Calculated properties

According to r2SCAN, Pd5AlTe2 [I4/mmm, tetragonal] has an energy of formation of -0.4 eV/atom.
According to RPA@r2SCAN, NbRhSi [F-43m, cubic] has an energy of formation of -0.6 eV/atom.
According to r2SCAN, Ti3Co4Rh [R-3m, rhombohedral] has an energy of formation of -0.3 eV/atom.
At the r2SCAN+SOC level, Ta2ZrMoP4 [P3m1, trigonal] shows an energy of formation of -1.0 eV/atom.